r2SCAN meta-GGA gives Sn3PbTe4 (space group Pm-3m, no. 221) (remark: doubtful: it includes the strain energy of another functional's geometry) an energy of mixing from PbTe and SnTe in the Fm-3m structure of 5.786 meV/atom.